1. kesterite Ag2ZnSnS4: r2SCAN meta-GGA κ_lat along the a axis at room temperature from the phonon Boltzmann equation in r2SCAN 0.89 W m⁻¹ K⁻¹, r2SCAN lattice thermal conductivity κL in the b direction at room temperature from the phonon Boltzmann equation 0.89 W m⁻¹ K⁻¹, r2SCAN BTE lattice thermal conductivity along c at room temperature 0.77 W m⁻¹ K⁻¹, phonon mean free path at which the normalized cumulative κL reaches 0.5 (BTE with r2SCAN, T = 300 K) 13.2 nm, average LTC at room temperature excluding isotope scattering, from r2SCAN Boltzmann transport calculations 0.86 W m⁻¹ K⁻¹, relative weight of four-phonon processes in the scattering of heat-conducting phonons at room temperature (r2SCAN Boltzmann transport) 35.1 %
2. BaZn(CO3)F2 [P63/m]: r2SCAN meta-GGA κ_lat along the a axis at room temperature from the phonon Boltzmann equation in r2SCAN 1.82 W m⁻¹ K⁻¹, r2SCAN lattice thermal conductivity κL in the b direction at room temperature from the phonon Boltzmann equation 1.82 W m⁻¹ K⁻¹, r2SCAN BTE lattice thermal conductivity along c at room temperature 1.97 W m⁻¹ K⁻¹, phonon mean free path at which the normalized cumulative κL reaches 0.5 (BTE with r2SCAN, T = 300 K) 11.3 nm, average LTC at room temperature excluding isotope scattering, from r2SCAN Boltzmann transport calculations 1.88 W m⁻¹ K⁻¹, relative weight of four-phonon processes in the scattering of heat-conducting phonons at room temperature (r2SCAN Boltzmann transport) 12.0 %
3. NaGaSi2O6 [C2/c]: r2SCAN meta-GGA κ_lat along the a axis at room temperature from the phonon Boltzmann equation in r2SCAN 6.10 W m⁻¹ K⁻¹, r2SCAN lattice thermal conductivity κL in the b direction at room temperature from the phonon Boltzmann equation 6.11 W m⁻¹ K⁻¹, r2SCAN BTE lattice thermal conductivity along c at room temperature 9.35 W m⁻¹ K⁻¹, phonon mean free path at which the normalized cumulative κL reaches 0.5 (BTE with r2SCAN, T = 300 K) 32.0 nm, average LTC at room temperature excluding isotope scattering, from r2SCAN Boltzmann transport calculations 7.29 W m⁻¹ K⁻¹, relative weight of four-phonon processes in the scattering of heat-conducting phonons at room temperature (r2SCAN Boltzmann transport) 7.0 %